First-principles data

1. Sr6SSe3Te2 (#12): GGA-PBEsol cell volume 753.4 Å³, number of formula units Z 2
2. W3Rh (Pm-3m): GGA-PBEsol cell volume 60.67 Å³, number of formula units Z 1
3. HgBiSb (#156): r²SCAN cell volume 95.67 Å³, number of formula units Z 1, volume per atom 31.89 Å³
4. La6ScMg5 (#65): r²SCAN cell volume 755.8 Å³, number of atoms in the cell 24
5. SnMgO2 (P4mm): optB88-vdW cell volume (Z = 1) 70.90 Å³
6. NaAlSi2N4 (#82): PET-OMAD-S+D3(BJ) (machine-learned potential) cell volume (Z = 2) 163.6 Å³, volume per atom 10.22 Å³
7. TiTaRuCo3 (#160): HSE cell volume (hexagonal axes) 229.6 Å³, number of atoms in the cell 18
8. ordered HfMoS0.5Se2.5Te (#6): r2SCAN+rVV10 cell volume (12 atoms) 281.6 Å³, volume per atom 23.47 Å³
9. arsenopyrite-type FeAsTe: PBE0 cell volume (12 atoms) 211.4 Å³
10. NaV2TiF11 (#12): PBE+U cell volume 401.7 Å³, number of formula units Z 2, volume per atom 13.39 Å³
11. SbTeSe (#2): HSE (remark: doubtful: the cell's symmetry or starting geometry may have kept it from a lower structure) cell volume 188.2 Å³, number of atoms in the cell 6
12. CdHgCl4 (#115): PBE+D3(BJ) cell volume 158.6 Å³, number of formula units Z 1
13. YHg (#221): r²SCAN cell volume (Z = 1) 50.90 Å³
14. La2Se2S (#164): vdW-DF-cx (remark: doubtful: it relaxed to a cell whose proportions differ from the given one's by over 8%) cell volume (Z = 1) 138.8 Å³
15. Sc6Ni2Ru (#71): r²SCAN cell volume (Z = 4) 679.3 Å³
16. CaPb2SnTe3S (#6): GGA-PBEsol cell volume 245.5 Å³, number of formula units Z 1
17. Sc5Rh2In4 (#55): r²SCAN cell volume 450.3 Å³, number of formula units Z 2, volume per atom 20.47 Å³
18. Mn2FeGeN (I4/mcm): r²SCAN (remark: doubtful: a missing or small moment may come from starting with too little spin, or none) cell volume 204.7 Å³, number of formula units Z 4
19. Y6Al2C (#225): r²SCAN cell volume (Z = 4) 914.4 Å³
20. half-Heusler TiPtSn (#216): r²SCAN cell volume (12 atoms) 237.0 Å³
21. altaite (lead telluride): optB86b-vdW cell volume 275.3 Å³, number of atoms in the cell 8, volume per atom 34.41 Å³
22. ScS (P63/mmc): SevenNet-l3i5 (machine-learned potential) cell volume 72.17 Å³, number of atoms in the cell 4
23. ordered K0.5Na0.5TaO3 (#225): MACE-MPA-0 (machine-learned potential) cell volume (40 atoms) 514.7 Å³, volume per atom 12.87 Å³
24. Bi5Al3Br12 (#167): r²SCAN cell volume (hexagonal axes) 4193 Å³, number of atoms in the cell 120